{"compound": "triclinic C₂H₅N₁₁O₂", "space_group": "No. 2", "system": "under 3 GPa", "method": "HSE06+D3", "longest distance from N to its first shell of neighbours [Å]": 1.346, "change in volume [%]": -12.35}